Simulation summary

RbScCr2O8 (C2/m), holes by r2SCAN+SOC → highest power factor over relaxation time (300 K) 8.9 ×10¹⁰ W/(m K² s), highest power factor over relaxation time (600 K) 15 ×10¹⁰ W/(m K² s), highest power factor over relaxation time (900 K) 16 ×10¹⁰ W/(m K² s)
lanthanum copper tin sulfide La₃CuSnS₇ (P6₃), hole carriers by r2SCAN+SOC → highest power factor over relaxation time (300 K) 6.4 ×10¹⁰ W/(m K² s), highest power factor over relaxation time (600 K) 7.4 ×10¹⁰ W/(m K² s), highest power factor over relaxation time (900 K) 7.1 ×10¹⁰ W/(m K² s)
potassium fluoroselenite (P2₁/m), hole carriers by HSE06+SOC → highest power factor over relaxation time (300 K) 12 ×10¹⁰ W/(m K² s), highest power factor over relaxation time (600 K) 23 ×10¹⁰ W/(m K² s), highest power factor over relaxation time (900 K) 29 ×10¹⁰ W/(m K² s)
RhSeF (P3m1), hole carriers by HSE06+SOC → highest power factor over relaxation time (300 K) 4.3 ×10¹⁰ W/(m K² s), highest power factor over relaxation time (600 K) 11 ×10¹⁰ W/(m K² s), highest power factor over relaxation time (900 K) 20 ×10¹⁰ W/(m K² s)